DFT results

| Crystal | Space group | Case | Theory | Remark | Result |
|---|---|---|---|---|---|
| PtBi2 | P31m | - | rev-vdW-DF2 | - | heat of formation -0.2 eV atom⁻¹ |
| cubic PdZnZr6 | Pm-3, No. 200 | - | r2SCAN | - | DOS at the Fermi level 1.27 per eV per atom |
| tetragonal GaBi (gallium bismuthide) | P4/nmm, No. 129 | - | r²SCAN+rVV10 | - | area-normalized exfoliation energy 26.4 meV Å⁻²; non-dispersion part of the exfoliation energy 10.35 meV Å⁻² |
| monoclinic GeLa6P2Se3 | C2/m, No. 12 | - | r²SCAN+rVV10 | - | maximum ρλ over the transport axes 28.0 ×10⁻¹⁶ Ω m² |
| triclinic C3H4BN2Cl3 | P-1, No. 2 | F substituting for Cl, site 2i at 0.29 0.65 0.2, in equilibrium with the phases into which the crystal would decompose | r²SCAN+rVV10 with HSE06 band edges | - | formation energy at the VBM for charge state 0 0.17 eV |
| chalcopyrite Ga0.5Al0.5As | - | Si substituting for Ga, in the growth that favours it most | r²SCAN with HSE06 band edges | further charges may be stable | formation energy at the VBM for charge state +1 -0.53 eV; formation energy at the VBM for charge state 0 1.40 eV; formation energy at the VBM for charge state -1 3.30 eV |
| orthorhombic Cl3KPb | Cmcm, No. 63 | - | r²SCAN+rVV10 | - | VBM-referenced center of mass of the occupied Cl 3p partial DOS -1.92 eV |
| rhombohedral PdRh2Sc4 | R-3m, No. 166 | - | r2SCAN | - | lightness (L*) 77; CIELAB a* -4; color parameter b* 14; C* (CIELAB color) 15 |
| YZnGa3 | I4mm | (100) surface, 6.2 Å film | HSE06 | - | calculated electronic band gap 0.0 eV |
| trigonal NbTa2 | P-3m1, No. 164 | - | r2SCAN | - | bare plasma frequency ω_pl 6.67 eV; √⟨v_F²⟩ 5.07 ×10⁵ m/s; ρλ 5.95 ×10⁻¹⁶ Ω m²; lowest Drude plasma frequency 6.66 eV; largest intraband plasma frequency 6.67 eV; best-axis ρλ 5.94 ×10⁻¹⁶ Ω m² |
| Mg2Sn2As3P | C2 | Mg on Sn's site, in the growth that favours it most | r²SCAN+rVV10 with HSE06 band edges | further charges may be stable | formation energy with the Fermi level at midgap 1.64 eV |
| NbMoN2 | P63/mmc | - | PBEsol | - | atomic volume 10 Å³ per atom |